formula & symmetry & functional & result \\
\hline
As$_4$O$_2$SeS$_3$ & P1 & HSE06+D3(BJ) & volume of the unit cell 198.5 Å³; number of formula units Z 1 \\
Ba$_3$Fe$_2$PbO$_9$ & P-3m1 & r2SCAN & volume of the unit cell (15 atoms) 200.0 Å³ \\
Al2Cu & Immm & PBEsol & volume of the unit cell (Z = 2) 85.66 Å³; volume per atom 14.28 Å³ \\
YSbO4 & I41/a & r²SCAN+D3(BJ) & volume of the unit cell 298.8 Å³; number of atoms in the cell 24 \\
RbMoRe$_2$As$_3$ & Immm & r²SCAN+rVV10 & volume of the unit cell (Z = 4) 661.9 Å³ \\
Al$_8$Si & I4/mmm & r2SCAN & volume of the unit cell 281.5 Å³; number of atoms in the cell 18 \\
ordered Hf$_{0.6}$Ti$_{0.4}$Se$_2$ & C2/m & rVV10 & volume of the unit cell (30 atoms) 736.3 Å³; volume per atom 24.54 Å³ \\
PbAs$_2$Te$_4$ & R-3m & LDA & volume of the unit cell (hexagonal axes, Z = 3) 590.5 Å³; volume per atom 28.12 Å³ \\
La$_2$AlGe$_2$ & C2/c & r2SCAN & volume of the unit cell (Z = 4) 491.2 Å³ \\
aluminum arsenate & I4$_1$md & PBE & volume of the unit cell 224.4 Å³; number of atoms in the cell 24 \\
ordered InAs$_{0.25}$Sb$_{0.75}$ & Amm2 & r2SCAN & volume of the unit cell (16 atoms) 537.2 Å³; volume per atom 33.58 Å³ \\
Sn$_2$SCl$_2$ & Fdd2 & r2SCAN & volume of the unit cell (40 atoms) 1159 Å³ \\
AgGa(SO4)2 & C2/m & r²SCAN+rVV10 & volume of the unit cell (24 atoms) 286.8 Å³ \\
SrCr$_2$C$_2$ & I4/mmm & LDA & volume of the unit cell (10 atoms) 134.4 Å³ \\
Ta2Ru3Ga & Cmmm & r2SCAN & volume of the unit cell 179.6 Å³; number of atoms in the cell 12 \\
Zr$_4$Li & C2/m & SOGGA & volume of the unit cell (10 atoms) 206.1 Å³ \\